compound; space group; system; functional; remark; result
PtV15; Pm-3m; -; r²SCAN; -; "states at Fermi level with spin-orbit coupling 1.29 per eV per atom; cohesive energy with spin-orbit coupling 4.81 eV/atom"
SrMg9Al2; I41/amd; -; r²SCAN; -; "interband ε2 (0.5 eV) 89; interband ε2 (0.75 eV) 81; interband ε2 (1 eV) 76; interband ε2 (1.25 eV) 60; interband ε2 (1.5 eV) 43; interband ε2 (2 eV) 23"
Eu2SiS4; P21/m; Lu substituting for Eu (site 2 of 2), 25% Lu; PBEsol+U; -; computed gap between filled and empty levels 0.000 eV
AuPtSr2; P4/mmm; -; r²SCAN; -; "states at the Fermi level per eV per atom of its element (Sr 4d) 0.58; states at the Fermi level per eV per atom of its element (Pt 5d) 0.096; states at the Fermi level per eV per atom of its element (Au 5d) 0.031"
MoSc2B6; P6/mmm; -; r²SCAN; -; "field gradient Vzz (Sc) 0.86 ×10²¹ V/m²; field gradient's asymmetry (Sc) 0.00; quadrupole coupling size (Sc) 4.59 MHz; highest NQR line (Sc) 0.983 MHz; field gradient Vzz (Mo) 8.89 ×10²¹ V/m²; field gradient's asymmetry (Mo) 0.00"
Hf12MgLi3N16; Im-3m; -; r²SCAN; -; bulk modulus 257 GPa
InNaSe2; R-3m; electrons; r2SCAN with spin–orbit coupling; -; "highest power factor over relaxation time (300 K) 8.3 ×10¹⁰ W/(m K² s); highest power factor over relaxation time (600 K) 24 ×10¹⁰ W/(m K² s); highest power factor over relaxation time (900 K) 45 ×10¹⁰ W/(m K² s)"
β-V3S; -; -; r²SCAN; -; computed band gap 0.00 eV
BeTe(110)/AgInO2(01-12) stack; -; -; r2SCAN+rVV10; -; "work of separation 0.89 J/m²; shortest distance across 1.53 Å; interface dipole 0.58 eV"
SrZr4P6O24; R-3; terbium atom occupying a strontium lattice site (Tb_Sr); r2SCAN with HSE06 band edges; -; "unpaired electrons outside 4f shells (charge +1) 0.00; unpaired electrons outside 4f shells (charge 0) 1"
sulvanite-type VCu3Te4; -; vanadium-on-copper antisite; r2SCAN+rVV10 with HSE06 band edges; -; "transition level above valence band (+1/0) 0.43 eV; transition level below conduction band (+1/0) 0.67 eV; transition level above valence band (0/-1) 0.80 eV; transition level below conduction band (0/-1) 0.29 eV; transition level above valence band (-1/-2) 1.05 eV; transition level below conduction band (-1/-2) 0.05 eV"
germanium-antimony-selenium glass (37 at.% Ge, 19 at.% Sb and 44 at.% Se); -; -; r2SCAN+rVV10; a learned potential made the glass; "mean Born charge (Ge) 1.78 e; mean Born charge (Sb) 1.27 e; mean Born charge (Se) -2.05 e"